{"compound": "AlOCl", "space_group": "No. 59", "method": "DFT (LDA)", "cell volume V [Å³]": 85.50, "number of atoms in the cell": 6, "volume per atom [Å³]": 14.25}
{"compound": "YSiGe", "space_group": "P63/mmc", "method": "DFT-PBEsol", "unit cell volume [Å³]": 118.9, "number of atoms in the cell": 6, "volume per atom [Å³]": 19.81}
{"compound": "LiCaHfNbO6", "space_group": "No. 216", "method": "DFT-PBEsol", "unit cell volume [Å³]": 513.0, "number of atoms in the cell": 40}
{"compound": "β-MgMoO4", "method": "PBE0", "unit cell volume (Z = 8) [Å³]": 645.6}
{"compound": "TiReO4", "space_group": "Cmmm", "method": "DFT-r2SCAN", "conventional cell volume [Å³]": 129.7, "number of formula units Z": 2}
{"compound": "Na3Cd2IrO6", "space_group": "No. 12", "method": "DFT-PBE", "volume of the conventional unit cell [Å³]": 309.8, "number of atoms in the cell": 24}
{"compound": "TiSiO4", "space_group": "No. 186", "method": "DFT-r2SCAN", "cell volume V [Å³]": 246.2, "number of atoms in the cell": 12, "volume per atom [Å³]": 20.52}
{"compound": "Ga6P2NAs3", "space_group": "No. 157", "method": "PBE+D3", "unit-cell volume (12 atoms) [Å³]": 242.1}
{"compound": "rhombohedral As2Te3", "method": "DFT (LDA)", "cell volume (hexagonal axes) [Å³]": 397.9, "number of atoms in the cell": 15}
{"compound": "NbW3Ni4Ge4", "space_group": "No. 6", "method": "DFT-HSE06", "conventional cell volume [Å³]": 162.1, "number of atoms in the cell": 12}
{"compound": "K2Sc2TeSeS2", "space_group": "Cm", "method": "MACE-MPA-0 (machine-learned potential)", "unit cell volume [Å³]": 423.6, "number of formula units Z": 2, "volume per atom [Å³]": 26.48}
{"compound": "Pt2RhGa", "space_group": "No. 69", "method": "DFT-r2SCAN", "volume of the unit cell [Å³]": 467.2, "number of formula units Z": 8, "volume per atom [Å³]": 14.60}
{"compound": "Cd2SSe", "space_group": "P-4m2", "method": "DFT-r2SCAN", "unit-cell volume (4 atoms) [Å³]": 108.5}
{"compound": "BaLaCu2O6", "space_group": "No. 225", "method": "DFT-r2SCAN", "volume of the unit cell (Z = 4) [Å³]": 468.8}
{"compound": "SnZr2S3Se3", "space_group": "P3m1", "method": "HSE06+D3(BJ)", "cell volume (Z = 1) [Å³]": 204.9}
{"compound": "BeCdSSe", "space_group": "Pmc21", "method": "r2SCAN+D3(BJ)", "unit cell volume (8 atoms) [Å³]": 163.8, "volume per atom [Å³]": 20.48}